Calculated properties

* tantalum diboride (I4<sub>1</sub>/amd, tetragonal): PBEsol + SOC temperature coefficient of resistance (TCR) at 300 K 0.44 % per K, 77 K resistivity 1.0 μΩ cm, resistivity of a 8 nm nanowire along the most favorable of the three axes at 300 K 16 μΩ cm, current-weighted MFP at 300 K 7.3 nm, transport relaxation time τ<sub>tr</sub> (Drude model, 300 K) 7.5 fs, Wiedemann–Franz electronic thermal conductivity at 300 K 83 W/(m·K)